First-principles data

PBEsol run on ReIr5 (Cmmm, orthorhombic) finished: unit-cell volume = 169.3 Å³, number of atoms in the cell = 12, volume per atom = 14.11 Å³
HSE06 run on CsMgBiBr6 (P-31c) finished: unit-cell volume = 738.6 Å³, number of atoms in the cell = 18, volume per atom = 41.04 Å³
r2SCAN run on La2Zn2O5 (Pnma, orthorhombic) finished: unit-cell volume (36 atoms) = 500.0 Å³
r2SCAN run on KIrF5 (C2/c, monoclinic) finished: unit-cell volume = 427.6 Å³, number of formula units Z = 4